First-principles data

Ag3Cu3P2S8 in No. 1, evaluated at temperature T = 300 K by r²SCAN -> size of cubic forces relative to harmonic forces in per cent for classical thermal motion 22, percent 4-phonon contribution to τ⁻¹ of heat-carrying phonons 23, percentage contribution of tunneling to thermal conductivity 29
RbBe2F5 in No. 5, evaluated at temperature T = 300 K by r²SCAN -> size of cubic forces relative to harmonic forces in per cent for classical thermal motion 19
Ca2MnAlSe5 in No. 36, evaluated at temperature T = 300 K by r²SCAN -> size of cubic forces relative to harmonic forces in per cent for classical thermal motion 21, percent 4-phonon contribution to τ⁻¹ of heat-carrying phonons 11, percentage contribution of tunneling to thermal conductivity 22
aragonite-type europium(II) carbonate, evaluated at temperature T = 300 K by r²SCAN -> size of cubic forces relative to harmonic forces in per cent for classical thermal motion 14, percent 4-phonon contribution to τ⁻¹ of heat-carrying phonons 11, percentage contribution of tunneling to thermal conductivity 8
aluminum oxide in No. 12, evaluated at temperature T = 600 K by r²SCAN -> size of cubic forces relative to harmonic forces in per cent for classical thermal motion 17, percent 4-phonon contribution to τ⁻¹ of heat-carrying phonons 16, percentage contribution of tunneling to thermal conductivity 15
BaZn2Si2O7 in No. 63, evaluated at temperature T = 600 K by r²SCAN -> size of cubic forces relative to harmonic forces in per cent for classical thermal motion 21, percent 4-phonon contribution to τ⁻¹ of heat-carrying phonons 20, percentage contribution of tunneling to thermal conductivity 31
Cd4Be3Si3O12S in P-43n, at 300 K by r²SCAN -> size of cubic forces relative to harmonic forces in per cent for classical thermal motion 14, percent 4-phonon contribution to τ⁻¹ of heat-carrying phonons 8, percentage contribution of tunneling to thermal conductivity 7